First-principles data

Q: What does r²SCAN+SOC give for Ir9FeTa2 (P4/mmm, No. 123)?
A: The MAE density is -5.27 MJ/m³ and the magnetic anisotropy energy (MAE) is -5.7 meV per magnetic atom.